Calculated properties

With r2SCAN, we obtain for Al₂Bi₂SrO₇ in R32, rhombohedral a unit cell volume (hexagonal axes, 36 atoms) of 597.2 Å³.
Calculations on TaZr₂HfSi₄ in Pmmm, orthorhombic with PBEsol yield a unit cell volume (8 atoms) of 135.0 Å³ and a volume per atom of 16.87 Å³.
Calculations on CrTiHfN3 in I4mm with PET-OMat-S (machine-learned potential) yield a unit cell volume of 122.7 Å³ and a number of atoms in the cell of 12.
With rev-vdW-DF2, we obtain for NbTe₂Br₂ in P1̄, triclinic a cell volume (Z = 2) of 301.3 Å³.
Calculations on RuPd2NiSi4 in Pm with SevenNet-l3i5 (machine-learned potential) yield a cell volume V of 225.3 Å³ and a number of formula units Z of 2.
Calculations on La2PTe in R-3m with SG4 yield a unit cell volume (hexagonal axes, Z = 3) of 351.3 Å³ and a volume per atom of 29.28 Å³.
Calculations on La2Ir3PdAs4 in P-4m2 with r2SCAN yield a unit cell volume of 189.9 Å³ and a number of formula units Z of 1.
With vdW-DF-C09, we obtain for 1T-SnS₂ a cell volume V of 67.27 Å³ and a number of formula units Z of 1.
With PBEsol, we obtain for coesite (SiO₂) in C2/c, monoclinic a unit-cell volume of 557.4 Å³ and a number of formula units Z of 16.
Calculations on SmB2C2 in P4/mbm with r2SCAN yield a unit cell volume (10 atoms) of 107.0 Å³ and a volume per atom of 10.70 Å³.
Calculations on Ni₂Ca₃O₅ in Cmmm, orthorhombic with r2SCAN yield a unit cell volume of 233.4 Å³ and a number of formula units Z of 2.
Calculations on Al2PAs in P-4m2 with LDA yield a unit cell volume (4 atoms) of 85.56 Å³.
Calculations on CdMg₂S₂Se in Cmc2₁, orthorhombic with PET-MAD-S 1.6 (machine-learned potential) yield a conventional cell volume of 590.9 Å³, a number of formula units Z of 4 and a volume per atom of 24.62 Å³.
With r2SCAN, we obtain for NaHF in C2/m, monoclinic a unit cell volume of 148.6 Å³, a number of atoms in the cell of 12 and a volume per atom of 12.38 Å³.
Calculations on NiMnVO5 in C2/c with r²SCAN+U yield a cell volume V (Z = 4) of 377.9 Å³ and a volume per atom of 11.81 Å³.
Calculations on CuMg3Zn2 in Amm2 with PBEsol yield a volume of the unit cell (12 atoms) of 208.8 Å³.